With DD-RSH-CAM, we obtain for antisite Sn on the S sublattice (Sn$_\text{S}$) in HfSnS$_{3}$ (Pnma) (direct coordinates 0.17 0.25 0.49, Wyckoff symbol 4c) (remark: further charges may be stable) an E(4+/3+) - E$_{VBM}$ of 0.73 eV, an E$_{CBM}$ - E(4+/3+) of 1.10 eV, an E(3+/2+) - E$_{VBM}$ of 0.77 eV, an E$_{CBM}$ - E(3+/2+) of 1.05 eV, an E(2+/+) - E$_{VBM}$ of 1.05 eV and an E$_{CBM}$ - E(2+/+) of 0.78 eV. Calculations on a F-for-O substitution (F$_\text{O}$) in lithium niobite (LiNbO$_{2}$) with r2SCAN with HSE06 band edges (remark: further charges may be stable) yield an E(0/-) - E$_{VBM}$ of 1.50 eV. Calculations on a native Lu interstitial (Lu$_\text{i}$) in zircon-type LuVO$_{4}$ (I4$_{1}$/amd) with r2SCAN with HSE06 band edges (remark: further charges may be stable) yield an E(3+/2+) - E$_{VBM}$ of 2.66 eV, an E$_{CBM}$ - E(3+/2+) of 1.82 eV, an E(2+/+) - E$_{VBM}$ of 3.24 eV and an E$_{CBM}$ - E(2+/+) of 1.24 eV. Calculations on a Li-for-Be substitution (Li$_\text{Be}$) in Cd$_{2}$BeO$_{3}$ (Cmc2$_{1}$) with HSE yield an E(+/-) - E$_{VBM}$ of 0.66 eV and an E$_{CBM}$ - E(+/-) of 1.49 eV. Calculations on a B-for-Mg substitution (B$_\text{Mg}$) in B1 MgO with r²SCAN yield an E(+/0) - E$_{VBM}$ of 4.74 eV and an E(0/-) - E$_{VBM}$ of 5.43 eV. With r2SCAN with HSE06 band edges, we obtain for Si vacancy in BaSi4O9 (P-6c2) (site 6k at 0.45 0.03 0.25) an E(-/2-) - E$_{VBM}$ of 3.03 eV, an E$_{CBM}$ - E(-/2-) of 3.16 eV, an E(2-/4-) - E$_{VBM}$ of 3.54 eV and an E$_{CBM}$ - E(2-/4-) of 2.65 eV. Calculations on a Zr-for-La substitution (Zr$_\text{La}$) in La$_{3}$CuSiSe$_{7}$ (P6$_{3}$) with r2SCAN+rVV10 with HSE06 band edges yield an E(+/0) - E$_{VBM}$ of 1.64 eV and an E$_{CBM}$ - E(+/0) of 0.64 eV. Calculations on interstitial O in γ-Y2Si2O7 (P21/c) with DD-RSH-CAM (remark: further charges may be stable) yield an E(2+/+) - E$_{VBM}$ of 2.04 eV, an E$_{CBM}$ - E(2+/+) of 6.69 eV, an E(+/0) - E$_{VBM}$ of 2.40 eV, an E$_{CBM}$ - E(+/0) of 6.34 eV, an E(0/2-) - E$_{VBM}$ of 4.45 eV and an E$_{CBM}$ - E(0/2-) of 4.29 eV. With r2SCAN with HSE06 band edges, we obtain for a Si-for-vanadium substitution (Si$_\text{V}$) in AgZnVO$_{4}$ (I$\bar{4}$) (remark: further charges may be stable) an E(0/-) - E$_{VBM}$ of 1.41 eV and an E$_{CBM}$ - E(0/-) of 2.35 eV. With r²SCAN, we obtain for a defect pair of a Sr-for-Hf substitution and a Sr-for-Hf substitution (Sr$_\text{Hf}$–Sr$_\text{Hf}$) in ferroelectric orthorhombic HfO$_{2}$ an E(0/-) - E$_{VBM}$ of 0.29 eV, an E(-/2-) - E$_{VBM}$ of 0.46 eV and an E(2-/4-) - E$_{VBM}$ of 0.88 eV. With HSE, we obtain for a W-for-Hf substitution (W$_\text{Hf}$) in amorphous Hf$_{16.67}$O$_{66.67}$Si$_{16.67}$ (mean value for the sites sampled) (remark: this method failed its lab check; a learned potential made the glass) an E(2+/+) - E$_{VBM}$ of 2.72 eV, an E$_{CBM}$ - E(2+/+) of 3.22 eV, an E(+/0) - E$_{VBM}$ of 3.69 eV, an E$_{CBM}$ - E(+/0) of 2.25 eV, an E(0/-) - E$_{VBM}$ of 4.69 eV and an E$_{CBM}$ - E(0/-) of 1.25 eV. Calculations on Gd on La's site in amorphous La2O3 (mean over sites) with HSE (remark: this method failed its lab check; a learned potential made the glass) yield an E(+/0) - E$_{VBM}$ of 0.64 eV and an E$_{CBM}$ - E(+/0) of 4.11 eV. With HSE, we obtain for a F-for-S substitution (F$_\text{S}$) in wurtzite CdS (remark: further charges may be stable) an E(+/0) - E$_{VBM}$ of 2.20 eV and an E$_{CBM}$ - E(+/0) of 0.03 eV. In experiments on CdS (P63mc), the defect level below the conduction band is 35.1 meV (for F, donor, S site). Calculations on a missing Si atom (v$_\text{Si}$) in Ag$_{2}$HgSiS$_{4}$ (Pmn2$_{1}$) with r2SCAN with HSE06 band edges (remark: further charges may be stable) yield an E(2+/0) - E$_{VBM}$ of 0.72 eV, an E$_{CBM}$ - E(2+/0) of 0.93 eV, an E(0/2-) - E$_{VBM}$ of 1.12 eV, an E$_{CBM}$ - E(0/2-) of 0.53 eV, an E(2-/3-) - E$_{VBM}$ of 1.29 eV and an E$_{CBM}$ - E(2-/3-) of 0.36 eV. With r2SCAN+rVV10 with HSE06 band edges, we obtain for Ni on Bi's site in rhombohedral BiI3 (R-3) an E(2-/3-) - E$_{VBM}$ of 2.85 eV and an E$_{CBM}$ - E(2-/3-) of 0.23 eV. Calculations on La vacancy in LaZnPO (P4/nmm) with HSE yield an E(0/-) - E$_{VBM}$ of 0.02 eV, an E$_{CBM}$ - E(0/-) of 1.42 eV, an E(-/2-) - E$_{VBM}$ of 0.07 eV, an E$_{CBM}$ - E(-/2-) of 1.36 eV, an E(2-/3-) - E$_{VBM}$ of 0.16 eV and an E$_{CBM}$ - E(2-/3-) of 1.27 eV.